optPBE-vdW gives Ge3Bi2Se2Te4 [R3m, No. 160] a unit cell volume (hexagonal axes, 33 atoms) of 1009 Å³ and a volume per atom of 30.59 Å³.